First-principles data

Within r2SCAN+rVV10, hexagonal Mg(0001) on cubic GaN(111)A is found to have a minimum atom–atom distance between film and substrate of 1.98 Å and an interface dipole Δ of -1.57 eV.
VMn₅Si₂ (vanadium manganese silicide) (#166) was studied in r²SCAN, where its spin polarization ratio at the Fermi level equals 100 %.
intermetallic NaHg₂ (#191) was studied in r²SCAN, where its reflectance at 450 nm equals 52 %, its reflectance at 550 nm equals 64 %, its reflectance at 633 nm equals 69 % and its reflectance at 650 nm equals 70 %.
CuTlTeSe₃ (#63) was studied in r2SCAN+rVV10, where its imaginary part of the dielectric constant due to interband transitions at 3 eV equals 14 and its imaginary part of the dielectric constant due to interband transitions at 5 eV equals 6.0.